- BaGa2Se4 in Cccm: r2SCAN Frohlich mass (hole) 1.1 m_e, Frohlich mass (electron) 0.37 m_e